Simulation summary

B6 Ba2 O12 Pb1 [No. 148] was studied in r2SCAN shifted to the HSE06 gap, where its n∞ equals 1.71, its ε∞ equals 2.94, its refractive index n (λ = 589 nm) equals 1.74, its long-wavelength birefringence equals 0.078, its birefringence at 589 nm equals 0.082 and its V-number equals 46.
perovskite-type GdRh3B was studied in DFT-r2SCAN, where its unscreened intraband plasma energy equals 3.60 eV, its lowest plasmon energy ħω_pl equals 13.31 eV, its percentage of solar radiation absorbed by an opaque slab equals 49 %, its T_lum (film thickness 10 nm) equals 16 % and its average imaginary part of the interband relative permittivity (800–2500 nm) equals 15.
Within r2SCAN+rVV10, Sn-119 Mossbauer data on Pd1 S3 Sn4 [No. 6] is found to have a mean IS (vs. CaSnO3 or SnO2) of 2.98 mm/s.
Within DFT-r2SCAN, a Zr-for-Ti substitution in Te1 Ti2 [No. 139] (substitution level 1/18) is found to have a substitution energy E_sub of 0.10 eV.